Within r2SCAN, LiSr3NbO6 (R-3c) is found to have a temperature coefficient of the conduction band edge at room temperature (fixed lattice) of -0.32 meV/K, a ZPR_c at fixed lattice constants of -263 meV and a fixed-lattice ΔE_CBM(300 K) of -310 meV.